First-principles data

When tetragonal Hf$_{4}$TaC$_{5}$ [I4/m] is calculated with PET-OMat-S (machine-learned potential), the unit cell volume is 244.5 Å³, the number of formula units Z is 2 and the volume per atom is 12.22 Å³.
When BaHg(SCN)4 [I-4] is calculated with r²SCAN, the conventional cell volume (Z = 2) is 571.2 Å³.
When tetragonal BaAu$_{2}$PAs [I4mm] is calculated with SevenNet-0 (machine-learned potential), the cell volume (10 atoms) is 232.5 Å³.
When orthorhombic K$_{2}$ZnSi$_{4}$O$_{10}$ [P2$_{1}$2$_{1}$2$_{1}$] is calculated with r²SCAN, the unit cell volume (68 atoms) is 998.2 Å³ and the volume per atom is 14.68 Å³.